- ZnAl2B28 in P1: r²SCAN + SOC (remark: The undoped crystal's own electrons and holes change the coefficient by 10 μV/K or more up to 10¹⁹ per cm³ at 900 K, and the second set's often at heavier doping and lower temperature too. Those values hang on the gap, and on giving electrons and holes the same relaxation time. r2SCAN usually makes a gap too narrow. HSE06 gives these bands a gap of 1.27 eV) σ/τ at zero doping and T = 600 K 0.0030 ×10¹⁸ per Ω m s, σ/τ at zero doping and T = 900 K 0.070 ×10¹⁸ per Ω m s
- ordered ZnTe0.5Se0.5 in I-42d, Te vacancy, in the growth that favours it most: r²SCAN+rVV10 with HSE06 band edges formation energy E_f of the defect with charge +2 for a Fermi level at the top of the valence band 0.34 eV, formation energy E_f of the defect with charge +1 for a Fermi level at the top of the valence band 1.80 eV, formation energy E_f of the defect with charge 0 for a Fermi level at the top of the valence band 2.34 eV, formation energy E_f of the defect with charge -1 for a Fermi level at the top of the valence band 4.25 eV, formation energy E_f of the defect with charge -2 for a Fermi level at the top of the valence band 5.72 eV
- RbCu3Se2 in P-3m1, at 300 K: r²SCAN+rVV10 intragranular κ_lat along the a axis (grain size 100 nm) 1.4 W m-1 K-1, κ_L along b in a single 100 nm grain 1.4 W m-1 K-1, intragranular κ_lat along the c axis (grain size 100 nm) 0.95 W m-1 K-1
- ordered Zr0.5Ti0.5F3 in R-3m: r²SCAN+U shifted to the HSE06 gap RI at 589 nm (polarization ⊥ c) 3.05, refractive index n in the crystallographic c direction at λ = 589 nm 2.97
- Pm-3m NbRh3(110) on R-3c LaAlO3(10-14): r²SCAN+rVV10 minimum distance across the interface d_min 1.96 Å, dipole-induced potential shift at the interface 0.41 eV
- CsRbWO2F4 in Ama2, temperature: 300: Boltzmann equation in PET-MAD, on a structure that the potential relaxed and DFT didn't average phonon broadening relative to mode frequency at room temperature from the BTE with a machine-learning force field 8.00 %
- MoReSe4 in P-6m2: rev-vdW-DF2 enthalpy of formation -0.38 eV per atom
- Ca3In2As4 in Pnnm, at 300 K: r²SCAN+rVV10 frequency at 50% cumulative lattice thermal conductivity for 100 nm grains 54 cm^-1, frequency at 90% cumulative lattice thermal conductivity for 100 nm grains 174 cm^-1
- Sc2Co21B6 in Fm-3m: DFT (r2SCAN) G 85 GPa
- C13H20Br2N4Ni in P-1: r²SCAN+rVV10 m_e* at 2° from b 34 m₀
- Ba2Zr7O16 in R-3, N on O's site, site 18f at 0.01 0.29 0.14, in the growth that favours it most: r²SCAN with HSE06 band edges (remark: further charges may be stable) formation energy E_f of the defect with charge +3 for a Fermi level at the top of the valence band -2.89 eV, formation energy E_f of the defect with charge +2 for a Fermi level at the top of the valence band -1.88 eV, formation energy E_f of the defect with charge +1 for a Fermi level at the top of the valence band 0.11 eV, formation energy E_f of the defect with charge 0 for a Fermi level at the top of the valence band 2.18 eV, formation energy E_f of the defect with charge -1 for a Fermi level at the top of the valence band 3.97 eV
- ScMgSb in P4/nmm: DFT (r2SCAN) avg. Bader vol. (Sc) 13.8 Å³, avg. Bader vol. (Mg) 10.8 Å³, avg. Bader vol. (Sb) 47.3 Å³
- TaSi in Pnma: DFT (LDA) density of states within about 0.2 eV of the Fermi energy 0.537 states/eV per atom
- Co2Cu5 in I4/mmm: r²SCAN+rVV10 density of states within about 0.2 eV of the Fermi energy 0.434 states/eV per atom, spin polarisation near the Fermi level -38.56 %, maximum site-projected spin moment 1.899 μ_B
- tetraindium tritelluride(120) surface in Pnnm: r²SCAN+rVV10 γ_surf 0.45 J/m²
- C16H22Ce2O14P4 in P-1: r²SCAN+rVV10 magnetization M 0.02 μ_B/atom